Calculations on CaPtP in P-6m2 with HSE yield a density of states within about 0.2 eV of the Fermi energy of 0.323 states/eV per atom and an average band velocity magnitude at E_F of 8.499 10⁵ m/s.